Calculated properties

[r2SCAN+rVV10] CdZn₄Cl₁₀ (R3̄m, No. 166): hole self-trapping energy = 0.46 eV, depth of the self-trapped hole's level = 1.91 eV, hole hopping barrier = 0.07 eV
[DFT-r2SCAN] CsNO₂ (P3₁21, No. 152): hole self-trapping energy = 1.48 eV, depth of the self-trapped hole's level = 3.15 eV